Simulation summary

Calculations on U<sub>2</sub>FeSe<sub>5</sub> (space group C2/c, No. 15) with r²SCAN yield a cohesive energy of 4.79 eV/atom, a density of 8.18 g/cm³ and a formation energy with spin-orbit coupling of -1.257 eV/atom.

With r²SCAN+rVV10, we obtain for IrBa<sub>3</sub> (space group Cmmm, No. 65) a cohesive energy of 3.69 eV/atom and a density of 5.15 g/cm³.

With r²SCAN+rVV10, we obtain for UY<sub>2</sub>K<sub>2</sub>Te<sub>6</sub> (space group C2/m, No. 12) a cohesive energy of 4.32 eV/atom and a density of 5.04 g/cm³.

Calculations on Ti<sub>3</sub>Te<sub>4</sub> (space group C2/m, No. 12) with r²SCAN yield a cohesive energy of 4.17 eV/atom and a formation energy with spin-orbit coupling of -0.853 eV/atom.

Calculations on ZnSr<sub>2</sub> (space group C2/m, No. 12) with r²SCAN yield a cohesive energy of 1.80 eV/atom and a density of 3.34 g/cm³.

With AFQMC, we obtain for LiNaS<sub>2</sub> (space group P-6m2, No. 187) a cohesive energy of 3.144 eV/atom.

With AFQMC, we obtain for CaBaTe<sub>2</sub> (space group P4/mmm, No. 123) a cohesive energy of 4.028 eV/atom.

With r²SCAN+rVV10, we obtain for Ba<sub>5</sub>As<sub>3</sub> (space group C2/m, No. 12) a cohesive energy of 3.77 eV/atom and a density of 5.05 g/cm³.

Calculations on AuAgBa<sub>6</sub> (space group R-3, No. 148) with r²SCAN yield a cohesive energy of 2.58 eV/atom and a density of 4.27 g/cm³.

Calculations on NpY<sub>3</sub>K<sub>3</sub>S<sub>8</sub> (space group R-3m, No. 166) with r²SCAN+rVV10 yield a cohesive energy of 5.13 eV/atom, a density of 3.57 g/cm³ and a formation energy with spin-orbit coupling of -2.122 eV/atom.

Calculations on Sr<sub>2</sub>As (space group I4/mmm, No. 139) with r²SCAN+rVV10 yield a cohesive energy of 3.38 eV/atom and a density of 4.29 g/cm³.

Calculations on YbAm2NbO6 (space group P21/c) with r²SCAN yield a cohesive energy of 6.22 eV/atom and a density of 10.21 g/cm³.

With r²SCAN+rVV10, we obtain for USc<sub>2</sub>K<sub>2</sub>S<sub>6</sub> (space group C2/m, No. 12) a cohesive energy of 5.13 eV/atom, a density of 3.50 g/cm³ and a formation energy with spin-orbit coupling of -1.978 eV/atom.